{"compound": "Tl2BaSn2Te4", "space_group": "C2/m", "system": "+3% uniaxial strain along [010]", "method": "r²SCAN+rVV10", "strain energy per atom [meV atom⁻¹]": 3.889, "uniaxial stress σ (positive in tension) [GPa]": 1.135}
{"compound": "4H-SiC", "space_group": "P63mc", "system": "B on C's site next to Si on C's site", "method": "HSE06", "transition level ε(0/+) measured from the VBM [eV]": 1.01, "transition level ε(0/+) measured down from the CBM [eV]": 2.13, "transition level ε(−/0) measured from the VBM [eV]": 1.36, "transition level ε(−/0) measured down from the CBM [eV]": 1.78}
{"compound": "Ba2Ti3Ir4O18", "space_group": "P2_1/c", "method": "r²SCAN shifted to the HSE06 gap", "n(589 nm) at 13° from c": 2.40, "nb(589 nm)": 2.75, "real part of the refractive index at 589 nm with the electric field 34° off the a axis": 5.69}
{"compound": "Pd5Se", "space_group": "C2/m", "method": "r2SCAN", "remark": "has imaginary modes; without LO-TO splitting", "highest phonon wavenumber at q = 0 (without LO–TO splitting) [cm-1]": 210}
{"compound": "Rb2HgSnTe4", "space_group": "I-42m", "method": "r²SCAN and r²SCAN+rVV10", "remark": "signs depend on the cell's orientation", "ionic part of the EO coefficient r41 [pm/V]": 2.82, "ionic part of the EO coefficient r63 [pm/V]": -0.44}
{"compound": "Sc6CP2S3", "space_group": "C2/m", "method": "r2SCAN", "ratio of absorption cross-section to particle volume for a small sphere suspended in water at wavelengths of 400 to 700 nm [μm²/μm³]": 10, "ratio of absorption cross-section to particle volume for a small sphere suspended in water at wavelengths of 700 to 1350 nm [μm²/μm³]": 16}
{"compound": "MgPt5Au2", "space_group": "I4/mmm", "method": "r2SCAN", "formation enthalpy [eV/atom]": -0.29}
{"compound": "AgMnSnS4", "space_group": "Imma", "method": "r2SCAN", "magnetic moment per atom [μB per atom]": 0.00}
{"compound": "MgIr", "space_group": "C2/m", "method": "r2SCAN", "Ir 5d contribution to N(EF) in states per eV per Ir atom": 0.29}
{"compound": "Ba2Ni2Rh", "space_group": "R-3m", "method": "r²SCAN+rVV10", "intensity reflection coefficient at 450 nm [%]": 48, "intensity reflection coefficient at 550 nm [%]": 47, "intensity reflection coefficient at 633 nm [%]": 49, "intensity reflection coefficient at 650 nm [%]": 50}
{"compound": "alpha-K2CO3", "method": "r²SCAN shifted to the HSE06 gap", "n⊥c (λ = 589 nm)": 1.56, "refractive index nc at 589 nm": 1.45, "experiment": "K2CO3 (monoclinic): refractive index 1.426 (at 589 nm, lower of two listed indices), refractive index 1.531 (at 589 nm, single value listed)"}
{"compound": "Rh2ZnAl", "space_group": "Fm-3m", "method": "r2SCAN", "G-modulus [GPa]": 106, "E-modulus [GPa]": 272, "ν": 0.28, "ρ [g/cm^3]": 9.37, "bulk modulus [GPa]": 208, "universal anisotropy": 0.09}
{"compound": "CaBiInBr6", "space_group": "P-31c", "method": "r²SCAN+rVV10", "nearest-neighbour Bi–Br distance [angstrom]": 2.87, "nearest-neighbour Ca–Br distance [angstrom]": 2.89, "nearest-neighbour In–Br distance [angstrom]": 3.23}
{"compound": "C4H7BrINTe2", "space_group": "Cc", "system": "+2% uniaxial strain along [001]", "method": "r²SCAN+SOC", "remark": "doubtful", "effective mass of electrons [m0]": 4.17}
{"compound": "BiGeTe3", "space_group": "C2/m", "method": "HSE06 + spin-orbit coupling", "intrinsic S at T = 300 K (DOS scattering model) [μV/K]": -38, "intrinsic S at T = 600 K (DOS scattering model) [μV/K]": -56, "intrinsic S at T = 900 K (DOS scattering model) [μV/K]": -75}
{"compound": "Rb4SnPbAs4", "space_group": "I222", "method": "r2SCAN", "cell volume per atom [Å³/atom]": 37.7}
{"compound": "In4Sb", "space_group": "P-3m1", "method": "PET-MAD-S 1.6 (machine-learned potential)", "cell volume per atom [Å³/atom]": 26.5}
{"compound": "InSbS", "space_group": "Cm", "system": "electrons", "method": "HSE06 + spin-orbit coupling", "Seebeck coefficient α for a doping density of 1e+18/cm³ at 600 K [μV/K]": -461, "Seebeck coefficient α for a doping density of 1e+19/cm³ at 600 K [μV/K]": -273, "Seebeck coefficient α for a doping density of 1e+20/cm³ at 600 K [μV/K]": -132, "Seebeck coefficient α for a doping density of 1e+21/cm³ at 600 K [μV/K]": -66}
{"compound": "MgVO3", "space_group": "Cmcm", "method": "r2SCAN", "lowest ω_opt(Γ) (< 0 if imaginary) [cm-1]": 92.38}
{"compound": "CeTiGe2", "space_group": "P2_1/m", "method": "r2SCAN", "formation enthalpy [eV/atom]": -0.71}
{"compound": "Ba2AgCuS2F2", "space_group": "P-4m2", "method": "r2SCAN", "maximum electronic contribution to the Pockels coefficient [pm/V]": 0.11}
{"compound": "HfPdCuAl", "space_group": "F-43m", "method": "r2SCAN", "real part of the relative permittivity at 633 nm": -5.1, "Im(ε) at 633 nm": 15}
{"compound": "KNa2Ag3P2", "space_group": "R-3m", "method": "r2SCAN", "electric field gradient Vzz at K [×10²¹ V/m²]": -0.25, "ηQ(K)": 0.00, "size of the K NMR quadrupolar coupling CQ [MHz]": 0.370, "highest pure quadrupole resonance frequency of potassium [MHz]": 0.185, "electric field gradient Vzz at Na [×10²¹ V/m²]": -0.194, "ηQ(Na)": 0.00}
{"compound": "(010) ZrSe3 surface", "space_group": "Cmcm", "system": "2 Se termination above Zr, from the bulk band edges", "method": "HSE06", "surface electron affinity [eV]": 4.77}